DFT results

| Crystal | Symmetry | Theory | Result |
|---|---|---|---|
| O5PW | P212121, orthorhombic | r2SCAN+U | sizes of spin moments (with spin-orbit coupling, W) 0.39 μB; net spin moment (with spin-orbit coupling) 0.97 μB per formula unit |
| KMnO8Sn3 | Cm, monoclinic | r2SCAN+U | sizes of spin moments (with spin-orbit coupling, Mn) 3.34 μB; net spin moment (with spin-orbit coupling) 4.00 μB per formula unit |
| LaMn2O12Sr3W2 | P21, monoclinic | r2SCAN+U | sizes of spin moments (with spin-orbit coupling, Mn) 4.16 μB |
| BaBi2CoO10P2 | P21/c, monoclinic | r2SCAN+U | sizes of spin moments (with spin-orbit coupling, Co) 2.63 μB; net spin moment (with spin-orbit coupling) 3.00 μB per formula unit |
| HfMn2Pd8 | C2/m, monoclinic | r2SCAN | sizes of spin moments (with spin-orbit coupling, Mn) 4.15 μB |
| AuMnPd4 | C2/m, monoclinic | r2SCAN | sizes of spin moments (with spin-orbit coupling, Mn) 4.26 μB |
| Co23Hf6 | Fm-3m, cubic | r2SCAN | sizes of spin moments (with spin-orbit coupling, Hf) 0.27 μB; net spin moment (with spin-orbit coupling) 33.03 μB per formula unit |
| YCmS3 | Cmcm, orthorhombic | r2SCAN | sizes of spin moments (with spin-orbit coupling, Cm) 6.52 μB |